MgSnSi2O6, sheet, two layers, parallel, Sn over Si / rev-vdW-DF2 / binding energy per unit area between the two layers: 0.155 J m⁻²